Q: What does r2SCAN give for calcium gold silicide (Ca₈Au₃Si₁₂) (space group P2)?
A: The calculated density is 4.17 g/cm³, the energy relative to the most stable decomposition products is 75 meV/atom, the cohesive energy is 4.18 eV per atom and the Fermi-level density of states is 0.41 per eV per atom.